At the r2SCAN shifted to the HSE06 gap level, Ti2Rh2SbAs in Pm shows a long-wavelength limit of the optical refractive index n∞ of 3.93, an electronic contribution to the dielectric constant of 15.4, a refractive index at a wavelength of 589 nm of 4.89, a long-wavelength birefringence of 0.006, a birefringence Δn at 589 nm of 0.041 and an optical absorption edge at 1 μm⁻¹ (direct transitions only) of 2.10 eV.
At the r²SCAN level, SrPtAsO6 in P312 (remark: metallic, and in good metals electrons carry most of the heat) shows a Pugh's ratio B/G of 2.88, a longitudinal sound velocity of 5.20 km/s, a transverse acoustic velocity of 2.53 km/s, a mean sound speed of 2.85 km/s, a ΘD of 357 K and a minimum phonon thermal conductivity of 1.0 W/m·K.
According to r²SCAN, BaTaAsO6 in P312 has a band center of the strongest IR absorption of 460 cm-1, an intensity of the strongest IR band of 3282 km/mol, a sum of infrared (IR) band intensities of 7429 km/mol and a highest polar longitudinal optical phonon frequency of 705 cm-1.
At the HSE06 level, YAcO3 in Pnma shows a calculated Eg of 5.87 eV.
According to HSE06, KMgIrCl6 in P312 has a calculated Eg of 3.86 eV.
At the GGA-PBEsol level, SrCuBiTe3 in P21/m shows a lowest q = 0 optical phonon frequency ν_opt (minus sign if imaginary) of 27.90 cm-1.
According to r2SCAN+SOC, mobile electrons in NaClO4·2H2O in P-1 has a thermopower at 900 K for a doping level of 1e+18 cm⁻³ of -568 μV K⁻¹, a thermopower at 900 K for a doping level of 1e+19 cm⁻³ of -370 μV K⁻¹ and a thermopower at 900 K for a doping level of 1e+20 cm⁻³ of -183 μV K⁻¹.
At the HSE06 level, CaV5O7 in P21/m shows a largest sphere-integrated V moment magnitude of 2.13 Bohr magnetons.